{"formula": "Ba₃NdRu₂O₉", "sg": "P6₃/m, hexagonal", "xc": "r²SCAN", "net magnetic moment excluding 4f moments [μB per formula unit]": 0.00}
{"formula": "TbCo5P3", "sg": "Pnma", "xc": "r²SCAN", "net magnetic moment excluding 4f moments [μB per formula unit]": 0.00}
{"formula": "DyCo₂In", "sg": "Pmma, orthorhombic", "xc": "r²SCAN", "net magnetic moment excluding 4f moments [μB per formula unit]": 0.00}